## ThZrBi in I4/mmm
derived from r2SCAN+rVV10, and from the RPA on the lowest face (on RPBE's orbitals, with r2SCAN+rVV10's relaxation) results
ratio of shear modulus times atomic spacing to surface energy by the RPA: 8.9